According to PET-OMAD-S (machine-learned potential), In2BiP (space group P-4m2) has an αV/3 (300 K) of 3.462 ×10⁻⁶ K⁻¹, a thermodynamic Grüneisen parameter γth at 300 K of 0.378, a Cp (300 K) of 95.00 J/(mol K) and a S at 298.15 K of 169.36 J/(mol K).

At the PET-OMAD-S (machine-learned potential) level, B4AsP3 (space group Cm) shows an αV/3 (300 K) of 2.087 ×10⁻⁶ K⁻¹, a thermodynamic Grüneisen parameter γth at 300 K of 0.444, a Cp (300 K) of 125.68 J/(mol K) and a S at 298.15 K of 98.72 J/(mol K).